Simulation summary

Ti2MnSi2 [Immm] by r2SCAN with spin–orbit coupling -> orbital moments (spins along b, Ti) -0.004 μB, orbital moments (spins along c, Ti) 0.001 μB